First-principles data

Q: What does r2SCAN give for HfZrCN [Pmn21] (on the lattice of HfMoCN)?
A: The electronic DOS in a window of about ±0.2 eV centered on the Fermi energy is 0.226 states/eV per atom.

Q: What does r2SCAN+D3(BJ) give for TiMoReS6 [Cm] (at 1.5 GPa)?
A: The electronic DOS in a window of about ±0.2 eV centered on the Fermi energy is 0.173 states/eV per atom.